Simulation summary

Formula & Symmetry & Functional & Remark & Total magnetic moment per atom [Bohr magnetons per atom] \\
\hline
monoclinic RbSb$_5$S$_8$ & #8 & r2SCAN+rVV10 & - & 0.00 \\
monoclinic NiFe$_2$Se$_4$ & #12 & r2SCAN & doubtful & 0.69 \\
cubic CrMnIrSi & #216 & r2SCAN & - & 0.50 \\
tetragonal MgMnGa$_4$Se$_8$ & #81 & r2SCAN+rVV10 & - & 0.00 \\